Nb2AlC MAX phase, Au incorporated on the Nb sublattice (Au_Nb), 1 in 16 / DFT-HSE06 / substitution energy: 3.43 eV
PtAg2Cu3 (No. 47), Li incorporated on the Ag sublattice (Li_Ag), 1 in 12 / DFT-HSE06 / substitution energy: -0.91 eV
majindeite (Mg2Mo3O8), Zr incorporated on the Mg sublattice (Zr_Mg) (4-fold site), 1 in 4 / optB88-vdW (remark: doubtful: it includes the strain energy of another functional's geometry) / substitution energy: -0.20 eV
Sn2S3Te (P3m1), Sb substituting for Te, 1 in 4 / rev-vdW-DF2 / substitution energy: 0.37 eV
Sc5Pb3 (P63/mcm), Bi substituting for Pb, 1 in 12 / PET-OMAD-S (machine-learned potential) / substitution energy: -0.38 eV
β-gallium(II) sulfide (No. 194), B incorporated on the Ga sublattice (B_Ga), 1 in 16 / N12 (remark: doubtful: it includes the strain energy of another functional's geometry) / substitution energy: 1.41 eV
cubic strontium titanate, Lu incorporated on the Ti sublattice (Lu_Ti), 1 in 8 / PET-OMAD-S+D3(BJ) (machine-learned potential) / substitution energy: 4.13 eV
CeH2P2O6, La incorporated on the Ce sublattice (La_Ce) in a sheet, 1 in 4 / GAM / substitution energy: 1.22 eV
Hg4SSe3 (No. 25), As incorporated on the Se sublattice (As_Se) (site 1 of 2), 1 in 12 / DFT-HSE06 (remark: doubtful: it includes the strain energy of another functional's geometry) / substitution energy: 1.61 eV
MnFeRh4Al2 (No. 123), Co incorporated on the Mn sublattice (Co_Mn), 1 in 4 / BEEF-vdW (remark: doubtful: it includes the strain energy of another functional's geometry) / substitution energy: 0.93 eV
Pd2Se3 (No. 167), S incorporated on the Se sublattice (S_Se), 1 in 24 / DFT-PBEsol / substitution energy: 0.06 eV
Zr3Ag3S8 (No. 166), Hf incorporated on the Zr sublattice (Hf_Zr), 1 in 6 / OFR2 (remark: doubtful: it includes the strain energy of another functional's geometry) / substitution energy: -0.04 eV
Pd5Sn (No. 12), In incorporated on the Pd sublattice (In_Pd) (site 3 of 3), 1 in 30 / r2SCAN+SOC (remark: doubtful: it includes the strain energy of another functional's geometry) / substitution energy: -0.62 eV
Y2Pd5Cu5 (No. 47), Zr incorporated on the Y sublattice (Zr_Y) (18-fold site), 1 in 4 / r2SCAN+SOC (remark: doubtful: it includes the strain energy of another functional's geometry) / substitution energy: 1.37 eV
MgZn4S4Se (No. 44), Al incorporated on the Mg sublattice (Al_Mg), 1 in 5 / DFT-PBEsol / substitution energy: 2.13 eV
FePdNi2N (No. 123), Zn incorporated on the Fe sublattice (Zn_Fe), 1 in 6 / DFT-PBEsol / substitution energy: 0.04 eV
Cd6HgSeTe6 (R3m), Br substituting for Te (site 4 of 6), 1 in 18 / r2SCAN+D4 / substitution energy: 0.08 eV
CaY2Cu (No. 123), Au incorporated on the Cu sublattice (Au_Cu), 1 in 8 / r2SCAN+SOC (remark: doubtful: it includes the strain energy of another functional's geometry) / substitution energy: -1.49 eV
YZnSn (No. 194), Lu incorporated on the Y sublattice (Lu_Y) (next to 6 Zn), 1 in 12 / DFT-r2SCAN / substitution energy: 0.38 eV
Mn2Cl2BrI (No. 8), Ag incorporated on the Mn sublattice (Ag_Mn) (next to 3 Br and 3 Cl), 1 in 8 / SOGGA (remark: doubtful: it includes the strain energy of another functional's geometry) / substitution energy: 1.41 eV
Pd2NiAg3Sn2 (Pm), Pt substituting for Pd (site 2 of 2), 1 in 8 / DFT-PBEsol / substitution energy: 0.19 eV
TaIr (Pmma), Au substituting for Ir (site 1 of 2), 1 in 12 / r2SCAN-L (remark: doubtful: it includes the strain energy of another functional's geometry) / substitution energy: 1.43 eV
iridium monoboride (No. 194), Al incorporated on the B sublattice (Al_B), 1 in 16 / vdW-DF3-opt1 (remark: doubtful: it includes the strain energy of another functional's geometry) / substitution energy: 0.79 eV
Na2MnTiS4 (No. 10), Ag incorporated on the Mn sublattice (Ag_Mn), 1 in 4 / SevenNet-0 (machine-learned potential) / substitution energy: 1.44 eV